Cd2ZnTe3 (space group Cc); r2SCAN+rVV10; electron effective mass: 0.11 electron masses
C6H4S4 (space group P21/c), at 6 GPa; PBEsol+D3(BJ); electron effective mass: 0.93 electron masses
In3Al2P4N (space group Imm2, no. 44); HLE16; electron effective mass: 0.17 electron masses
C16H20O2 (space group P-1, no. 2); r2SCAN+rVV10; electron effective mass: 5.70 electron masses
TeO2 (space group P-1, no. 2); r2SCAN+rVV10; electron effective mass: 0.77 electron masses
C13H20O4 (space group C2, no. 5); r2SCAN+rVV10; electron effective mass: 16.00 electron masses
Fe9Ti3O16 (space group P-1, no. 2); r2SCAN+U; electron effective mass: 41.00 electron masses
C11H18N4O5SZn (space group P-1, no. 2); r2SCAN+rVV10; electron effective mass: 3.10 electron masses